First-principles data

* hafnium disulfate (Hf(SO4)2) (No. 62): DFT (r2SCAN) rms displacement u_rms of Hf along [100] at T = 298 K 0.065 Å, Hf rms displacement from equilibrium along b, ⟨u_b²⟩^(1/2), at 298 K 0.066 Å, r.m.s. amplitude of thermal vibration of Hf along the c-axis at T = 298 K 0.068 Å, rms displacement u_rms of S along [100] at T = 298 K 0.066 Å, S rms displacement from equilibrium along b, ⟨u_b²⟩^(1/2), at 298 K 0.070 Å, r.m.s. amplitude of thermal vibration of S along the c-axis at T = 298 K 0.075 Å
* Cd1 Cs4 F12 Ni3 (No. 166): r2SCAN+U maximum integrated spin magnetization within an atomic sphere 1.75 μB
* Ca1 Ge2 Ni4 Sr1 (No. 187): DFT (r2SCAN) N(EF) 0.55 per eV per atom
* Br3 Cs5 F1 H1 (No. 8): hybrid DFT (HSE06) calculated band gap Eg 4.00 eV
* ZrCoAs2 (P4/nmm): DFT (r2SCAN) net spin moment 0.00 μB per atom
* K4 Na1 O12 Pu3 (No. 229): DFT (r2SCAN) convex hull distance ΔE_hull 0.0 meV per atom, crystal binding energy relative to isolated atoms 4.91 eV/atom, calculated density 5.91 g/cm³, formation energy E_f calculated with spin–orbit coupling (SOC) -2.575 eV/atom
* NaYS2(0001) (R-3m)/Ta3N5(001) (Cmcm) heterostructure: r2SCAN+rVV10 with HSE06 band edges band offset VBM(NaYS2) − VBM(Ta3N5) -0.809 eV, band offset CBM(NaYS2) − CBM(Ta3N5) 0.137 eV
* Br4 K2 Sn1 (No. 12): DFT-PBEsol lowest q = 0 optical phonon frequency ν_opt (minus sign if imaginary) 42.76 cm^-1, mean electronic dielectric constant ε∞ 3.805, n∞ (orientational average) 1.951
* VCr2Pt8 (Immm), (001) surface, 11.5 Å film: DFT (r2SCAN) net spin moment 0.63 μB per atom
* Rh1 Ru3 Si4 Yb2 (No. 115): DFT (r2SCAN) N(EF) 1.12 per eV per atom
* Cu1 La3 S7 Si1 (No. 173): DFT (r2SCAN) average phonon frequency of the La atoms 109 cm^-1, average phonon frequency of the Cu atoms 141 cm^-1, average phonon frequency of the Si atoms 393 cm^-1, average phonon frequency of the S atoms 241 cm^-1
* Li2 O4 Pb1 Sr1 (No. 121): DFT (r2SCAN) size of the O NMR quadrupolar coupling CQ 7.03 MHz, maximum oxygen nuclear quadrupole resonance (NQR) frequency 2.11 MHz